Computed values

- La4Ti26N39 (P1), interstitial H: r2SCAN binding energy (BE) of one additional H atom 0.86 eV, volume occupied by a single inserted H atom -0.2 Å3, change in total cell magnetisation on addition of one hydrogen atom 1 Bohr magnetons
- SrMg11Pd (#12), H_i center: r2SCAN binding energy (BE) of one additional H atom 0.22 eV, volume occupied by a single inserted H atom -2.1 Å3, change in total cell magnetisation on addition of one hydrogen atom 0.00 Bohr magnetons
- HfAl4C4 (P-3m1), interstitial H: r2SCAN binding energy (BE) of one additional H atom -0.10 eV, volume occupied by a single inserted H atom 1.5 Å3, change in total cell magnetisation on addition of one hydrogen atom 0.00 Bohr magnetons